First-principles data

monoclinic C<sub>5</sub>H<sub>6</sub>N<sub>4</sub>OS [C2/c] by HSE => calculated least direct gap 3.40 eV, calculated band gap with spin-orbit coupling 3.32 eV
Mo3GaC2 [P63/mmc], on the lattice of V3GaC2 by r2SCAN+SOC => calculated band gap 0.0 eV
tetragonal CaMg<sub>8</sub>Cu<sub>4</sub> [I4/mmm] by r²SCAN => states at the Fermi level 0.41 per eV per atom
cubic NdIrSi [P2<sub>1</sub>3], (100)-oriented surface, outermost layer Si, subsurface Nd by r²SCAN => work function 3.6 eV
monoclinic Y<sub>4</sub>N<sub>2</sub>SeS<sub>2</sub> [C2/m], at 300 K by r²SCAN => lattice thermal conductivity 7.3 W/(m K), isotopically pure lattice thermal conductivity 7.4 W/(m K), lattice thermal conductivity in 100 nm grains 4.6 W/(m K), lattice thermal diffusivity 4.4 mm²/s, isochoric heat capacity 1.65 MJ/(m³ K), heat capacity weighted anharmonic linewidth percent of frequency 1.1
monoclinic C<sub>17</sub>H<sub>16</sub>O<sub>3</sub> [P2<sub>1</sub>] by HSE => calculated band gap 3.1 eV
tetragonal TbBi<sub>2</sub>O<sub>4</sub>Br [P4/mmm], V<sub>O</sub>, in the growth that favours it most by r2SCAN with HSE06 band edges (remark: further charges may be stable) => formation energy with Fermi level at valence band top (charge +2) -2.84 eV
orthorhombic Y<sub>2</sub>MnRh<sub>4</sub>B<sub>4</sub> [Fmmm] by r²SCAN => density 7.85 g/cm³, energy above competing phases 54 meV/atom, cohesive energy 5.97 eV/atom, states at Fermi level 0.33 per eV per atom
cubic CdZn<sub>7</sub>Se<sub>8</sub> [F-43m], V<sub>Zn</sub> (q = 0), site 24g at 0.0 0.25 0.25, Zn-rich by r²SCAN => formation energy 3.7 eV
hexagonal SiSn [P-6m2] by r2SCAN-L => volume 27 Å³ per atom
orthorhombic Li<sub>2</sub>BeS<sub>2</sub> [Ibam] by GGA-PBEsol => shear modulus (Hill average) 25.28 GPa, Young's modulus (Hill average) 64.28 GPa, highest zone-centre vibration of the computed cell 606.9 cm⁻¹, Poisson's ratio (Hill average) 0.272, longitudinal speed of sound in a polycrystal 6.329 km/s, transverse speed of sound in a polycrystal 3.545 km/s
rhombohedral C<sub>16</sub>H<sub>12</sub>I<sub>2</sub> [R-3m] by r2SCAN+rVV10 => shear modulus 8.4 GPa, Young's modulus 20.4 GPa, Poisson ratio 0.22, density 2.28 g/cm³, hydrostatic bulk modulus 10.9 GPa, universal anisotropy index 0.96
tetragonal Fe<sub>6</sub>Zn<sub>2</sub>C [P4/mmm] by r²SCAN => density 7.69 g/cm³
trigonal Sr<sub>3</sub>Ga<sub>3</sub>Ge<sub>2</sub>NbO<sub>14</sub> [P321] by r2SCAN with spin–orbit coupling => r2SCAN gap with the coupling 4.05 eV
triclinic Gd<sub>5</sub>Co<sub>2</sub>O<sub>12</sub> [P1] by r2SCAN+U => volume 13 Å³ per atom
tetragonal PdPt<sub>4</sub>Sb<sub>2</sub> [P4/mmm] by r²SCAN => electrons per atom (filled shells, Sb 5p) 3.2, band centre from the Fermi level (filled shells, Sb 5p) -5.14 eV
orthorhombic RuSi<sub>2</sub> [Cmce], (110)-oriented surface by r2SCAN+rVV10 => surface semilocal electron affinity 3.95 eV, surface semilocal ionisation energy 4.73 eV
cubic CsY(SeO<sub>3</sub>)<sub>2</sub> [Pa-3] by r²SCAN => shear modulus 29.0 GPa, Young's modulus 69.0 GPa, Poisson ratio 0.19, density 4.55 g/cm³, hydrostatic bulk modulus 37.1 GPa, universal anisotropy index 0.08
P-3m1 BaMg<sub>2</sub>Bi<sub>2</sub>(0001) on top of P6<sub>3</sub>/mmc WSe<sub>2</sub>(0001) by r2SCAN+rVV10 => work of separation 0.36 J/m², shortest distance across 3.00 Å
monoclinic BaBi<sub>2</sub>B<sub>4</sub>O<sub>10</sub> [P2<sub>1</sub>/c], H<sub>i</sub> by HSE => transition level above valence band (+1/-1) 3.19 eV, transition level below conduction band (+1/-1) 1.51 eV
monoclinic ZrSnSe<sub>4</sub> [P2/m] by r2SCAN+D3(BJ) => density 5.504 g/cm³, mean distance to the nearest neighbour 2.688 Å, mean distance from Sn to its 6 nearest neighbours 2.716 Å, mean distance from Zr to its 6 nearest neighbours 2.704 Å
tetragonal LaCuOS [P4/nmm] by r²SCAN => highest mode slope 3.6 cm-1/GPa, highest mode Gruneisen parameter 0.68, least Gruneisen parameter of modes from 50 cm-1 0.68, bulk modulus 89 GPa
monoclinic RaSn<sub>2</sub>Cl<sub>6</sub> [C2/m] by r2SCAN+rVV10 => volume 30 Å³ per atom
Fm-3m MgSe(100)/Pnma AlO<sub>2</sub>H(100) by r2SCAN+rVV10 with HSE06 band edges => valence offset (film less substrate) 2.70 eV, conduction offset (film less substrate) -2.61 eV
Al2SbAs [P-4m2] by r²SCAN => rms displacement along one axis (Al, 0 K) 5.3 pm, rms displacement along one axis (Al, 300 K) 9.7 pm, rms displacement along one axis (As, 0 K) 4.2 pm, rms displacement along one axis (As, 300 K) 9.0 pm, rms displacement along one axis (Sb, 0 K) 3.8 pm, rms displacement along one axis (Sb, 300 K) 9.1 pm
Ag on ZnSe(001) by r2SCAN with HSE06 band edges (remark: this method failed a lab check: a barrier's change between two contacts on one III–V crystal; this method failed a lab check: a barrier's change between two nitrides or other such compounds on Si or Ge) => electron barrier 1.31 eV, hole barrier 0.98 eV; vs lab value: Ag on ZnSe: Schottky barrier for electrons 1.21 eV (300 K, n-type, highest reported value)
cubic Y<sub>4</sub>RuAg [F-43m] by r²SCAN => reflectance (450 nm) 58 %, reflectance (550 nm) 58 %, reflectance (633 nm) 53 %, reflectance (650 nm) 52 %
Fm-3m Pt(100)/Fd-3m CoAl<sub>2</sub>O<sub>4</sub>(100) interface by r2SCAN+rVV10 with HSE06 band edges (remark: this method failed a lab check: a barrier's change between two metals on one substrate) => electron barrier 1.95 eV, hole barrier 3.13 eV
Fm-3m LaN(100)/C2/c SrSiO<sub>3</sub>(100) by r2SCAN+rVV10 with HSE06 band edges => valence offset (film less substrate) 4.62 eV, conduction offset (film less substrate) -1.20 eV
cubic MgAl<sub>6</sub>As<sub>4</sub>Te<sub>4</sub> [F-43m], (110)-oriented surface by r²SCAN (remark: may be polar) => surface energy 0.7 J/m²
Ba6MgZn2 [Immm] by r²SCAN => calculated band gap 0.0 eV
cubic MoFeSn [F-43m] by r²SCAN => electron effective mass 0.17 electron masses